Computed values

- Ba7F8In2Se6 (space group C2/m): r2SCAN+SOC undoped electrical conductivity over relaxation time along the best-conducting direction at 900 K 0.00068 ×10¹⁸ per Ω m s, σ2/τ (undoped, 900 K) 0.00013 ×10¹⁸ per Ω m s, relaxation-time-normalized conductivity at 900 K (undoped, third-highest principal value) 2.3e-05 ×10¹⁸ per Ω m s
- HgTe2Zn (space group Pmn2_1): r2SCAN+SOC (remark: The undoped crystal's own electrons and holes change the coefficient by 10 μV/K or more up to 10¹⁸ per cm³ at 600 K and up to 10¹⁹ at 900 K, and the second set's often at heavier doping and lower temperature too. Those values, of which some even have their sign reversed, hang on the gap, and on giving electrons and holes the same relaxation time. r2SCAN usually makes a gap too narrow. HSE06 gives these bands a gap of 0.69 eV) intrinsic σ/τ at 600 K 0.11 ×10¹⁸ per Ω m s, intrinsic σ/τ at 900 K 0.51 ×10¹⁸ per Ω m s
- BeCu2GeTe4 (space group I-4): r2SCAN+SOC (remark: The undoped crystal's own electrons and holes change the coefficient by 10 μV/K or more up to 10¹⁹ per cm³ at 300 K, up to 10²⁰ at 600 K and up to 10²⁰ at 900 K, and the second set's often at heavier doping and lower temperature too. Those values, of which some even have their sign reversed, hang on the gap, and on giving electrons and holes the same relaxation time. r2SCAN usually makes a gap too narrow. HSE06 gives these bands a gap of 0.52 eV) intrinsic σ/τ at room temperature 0.61 ×10¹⁸ per Ω m s, intrinsic σ/τ at 600 K 2.4 ×10¹⁸ per Ω m s, intrinsic σ/τ at 900 K 5.0 ×10¹⁸ per Ω m s
- AsSeTe (space group C2/m): HSE06+SOC intrinsic σ/τ at room temperature 0.00018 ×10¹⁸ per Ω m s, intrinsic σ/τ at 600 K 0.042 ×10¹⁸ per Ω m s, intrinsic σ/τ at 900 K 0.44 ×10¹⁸ per Ω m s
- NaSmTe2 (space group R-3m): HSE06 hybrid DFT intrinsic σ/τ at 900 K 0.00027 ×10¹⁸ per Ω m s
- Cu2HgS4Si (space group I-42m): HSE06+SOC intrinsic a-axis conductivity normalised by the relaxation time τ at 900 K 0.00057 ×10¹⁸ per Ω m s, undoped electrical conductivity over relaxation time along the c axis at 900 K 0.00036 ×10¹⁸ per Ω m s
- BaNpO4(OH)·H2O (space group P-1): r2SCAN+SOC (remark: The undoped crystal's own electrons and holes change the coefficient by 10 μV/K or more up to 10¹⁸ per cm³ at 900 K, and the second set's often at heavier doping and lower temperature too. Those values hang on the gap, and on giving electrons and holes the same relaxation time. r2SCAN usually makes a gap too narrow. HSE06 gives these bands a gap of 3.18 eV; The holes are so heavy that they may hop rather than move in bands, which the calculation assumes) intrinsic σ/τ at 900 K 0.0012 ×10¹⁸ per Ω m s
- alpha-CW: r2SCAN+SOC (remark: The undoped crystal's own electrons and holes change the coefficient by 10 μV/K or more up to 10²¹ per cm³ at 300 K, up to 10²¹ at 600 K and up to 10²¹ at 900 K, and the second set's often at heavier doping and lower temperature too. Those values hang on the overlap, and on giving electrons and holes the same relaxation time. r2SCAN can close a real gap. HSE06 gives these bands no gap) intrinsic σ/τ at room temperature 160 ×10¹⁸ per Ω m s, intrinsic σ/τ at 600 K 170 ×10¹⁸ per Ω m s, intrinsic σ/τ at 900 K 170 ×10¹⁸ per Ω m s
- Sr4SbAsO (space group I4mm): HSE06+SOC intrinsic σ/τ at 900 K 0.00024 ×10¹⁸ per Ω m s
- Pt4Sb4Zr3 (space group I-42m): r2SCAN+SOC (remark: The undoped crystal's own electrons and holes change the coefficient by 10 μV/K or more up to 10¹⁸ per cm³ at 900 K, and the second set's often at heavier doping and lower temperature too. Those values hang on the gap, and on giving electrons and holes the same relaxation time. HSE06 gives these bands a gap of 1.31 eV) intrinsic σ/τ at 600 K 0.00014 ×10¹⁸ per Ω m s, intrinsic σ/τ at 900 K 0.010 ×10¹⁸ per Ω m s
- CdHgS2 (space group Pna2_1): r2SCAN+SOC (remark: The undoped crystal's own electrons and holes change the coefficient by 10 μV/K or more up to 10¹⁹ per cm³ at 900 K, and the second set's often at heavier doping and lower temperature too. Those values hang on the gap, and on giving electrons and holes the same relaxation time. r2SCAN usually makes a gap too narrow. HSE06 gives these bands a gap of 1.33 eV) intrinsic σ/τ at 600 K 0.0042 ×10¹⁸ per Ω m s, intrinsic σ/τ at 900 K 0.079 ×10¹⁸ per Ω m s
- laurite (RuS2): r2SCAN+SOC (remark: The undoped crystal's own electrons and holes change the coefficient by 10 μV/K or more up to 10¹⁸ per cm³ at 600 K and up to 10¹⁹ at 900 K, and the second set's often at heavier doping and lower temperature too. Those values, of which some even have their sign reversed, hang on the gap, and on giving electrons and holes the same relaxation time. r2SCAN usually makes a gap too narrow. HSE06 gives these bands a gap of 1.72 eV) intrinsic σ/τ at 600 K 0.0035 ×10¹⁸ per Ω m s, intrinsic σ/τ at 900 K 0.10 ×10¹⁸ per Ω m s
- AuSmSn (space group P6_3mc): HSE06 hybrid DFT intrinsic σ/τ at room temperature 47 ×10¹⁸ per Ω m s, intrinsic σ/τ at 600 K 50 ×10¹⁸ per Ω m s, intrinsic σ/τ at 900 K 54 ×10¹⁸ per Ω m s
- SrLaCuTe2S (space group Cmcm): HSE06+SOC intrinsic σ/τ at 600 K 0.00011 ×10¹⁸ per Ω m s, intrinsic σ/τ at 900 K 0.0063 ×10¹⁸ per Ω m s
- InIr2Nb2Sb (space group I-42d): r2SCAN+SOC (remark: The undoped crystal's own electrons and holes change the coefficient by 10 μV/K or more up to 10¹⁸ per cm³ at 600 K and up to 10¹⁹ at 900 K, and the second set's often at heavier doping and lower temperature too. Those values, of which some even have their sign reversed, hang on the gap, and on giving electrons and holes the same relaxation time. HSE06 gives these bands a gap of 1.00 eV) intrinsic σ/τ at room temperature 2.7e-05 ×10¹⁸ per Ω m s, intrinsic σ/τ at 600 K 0.021 ×10¹⁸ per Ω m s, intrinsic σ/τ at 900 K 0.26 ×10¹⁸ per Ω m s
- NSbSr2Zn (space group P2_1/m): HSE06+SOC undoped electrical conductivity over relaxation time along the best-conducting direction at 600 K 0.0014 ×10¹⁸ per Ω m s, undoped electrical conductivity over relaxation time along the best-conducting direction at 900 K 0.066 ×10¹⁸ per Ω m s, σ2/τ (undoped, 600 K) 0.00026 ×10¹⁸ per Ω m s, σ2/τ (undoped, 900 K) 0.011 ×10¹⁸ per Ω m s, relaxation-time-normalized conductivity at 600 K (undoped, third-highest principal value) 0.00017 ×10¹⁸ per Ω m s, relaxation-time-normalized conductivity at 900 K (undoped, third-highest principal value) 0.0070 ×10¹⁸ per Ω m s